Computed values

r2SCAN predicts that BaMgAu5Si2 (space group P4/mmm) has an ε_1 at 633 nm of -9.5 and an imaginary part of the dielectric function at 633 nm of 16.

r2SCAN predicts that InPd2Ba (space group R-3m) has an ε_1 at 633 nm of -2.0 and an imaginary part of the dielectric function at 633 nm of 7.3.

r2SCAN gives MgCo4In (space group F-43m) an ε_1 at 633 nm of -13 and an imaginary part of the dielectric function at 633 nm of 15.

r2SCAN predicts that YPtZn2Al (space group Imm2) has an ε_1 at 633 nm of -13 and an imaginary part of the dielectric function at 633 nm of 11.

r2SCAN predicts that AlIn5Ca (space group P4/mmm) has an ε_1 at 633 nm of -21 and an imaginary part of the dielectric function at 633 nm of 15.

r2SCAN predicts that Au3AgPt (space group C2/c) has an ε_1 at 633 nm of -6.6 and an imaginary part of the dielectric function at 633 nm of 14.

r2SCAN gives Fe4MnY (space group F-43m) an ε_1 at 633 nm of -4.0 and an imaginary part of the dielectric function at 633 nm of 24.

r2SCAN gives W2NbTa8 (space group C2/m) an ε_1 at 633 nm of -1.1 and an imaginary part of the dielectric function at 633 nm of 14.

r2SCAN gives Cu3GeS4 (space group I-42m) an ε_1 at 633 nm of 6.4 and an imaginary part of the dielectric function at 633 nm of 1.2.

r2SCAN predicts that InPt3Nb12 (space group Pmmm) has an ε_1 at 633 nm of -6.6 and an imaginary part of the dielectric function at 633 nm of 33.

r2SCAN gives AuPt2Sr2 (space group Immm) an ε_1 at 633 nm of -2.1 and an imaginary part of the dielectric function at 633 nm of 12.

r2SCAN predicts that Pu2ThC2 (space group R-3m) has an ε_1 at 633 nm of 0.10 and an imaginary part of the dielectric function at 633 nm of 18.

r2SCAN predicts that BiInAg4 (space group F-43m) has an ε_1 at 633 nm of -6.0 and an imaginary part of the dielectric function at 633 nm of 22.

r2SCAN predicts that Cr3V (space group Cmcm) has an ε_1 at 633 nm of 24 and an imaginary part of the dielectric function at 633 nm of 33.

r2SCAN predicts that Ta3C (space group Pmmn) has an ε_1 at 633 nm of 5.4 and an imaginary part of the dielectric function at 633 nm of 24.

r2SCAN predicts that SrCa2GeN (space group P4/mmm) has an ε_1 at 633 nm of 4.1 and an imaginary part of the dielectric function at 633 nm of 1.5.

r2SCAN gives Sr2Pt3AuZn4 (space group P-4m2) an ε_1 at 633 nm of -11 and an imaginary part of the dielectric function at 633 nm of 17.

r2SCAN predicts that Ga3Ir4MgSr2 (space group P-4m2) has an ε_1 at 633 nm of 0.31 and an imaginary part of the dielectric function at 633 nm of 22.

r2SCAN gives IrTiSc (space group Pnma) an ε_1 at 633 nm of 3.6 and an imaginary part of the dielectric function at 633 nm of 18.

r2SCAN predicts that Zn2AuSr5 (space group I4/mcm) has an ε_1 at 633 nm of -8.5 and an imaginary part of the dielectric function at 633 nm of 10.

r2SCAN gives CaGa5 (space group Immm) an ε_1 at 633 nm of -25 and an imaginary part of the dielectric function at 633 nm of 35.

r2SCAN predicts that Rh4Sc3Y (space group R-3m) has an ε_1 at 633 nm of -5.1 and an imaginary part of the dielectric function at 633 nm of 12.

r2SCAN predicts that TaHfC2 (space group R-3m) has an ε_1 at 633 nm of -0.19 and an imaginary part of the dielectric function at 633 nm of 5.1.

r2SCAN predicts that Fe2B3 (space group P63/mmc) has an ε_1 at 633 nm of 16 and an imaginary part of the dielectric function at 633 nm of 23.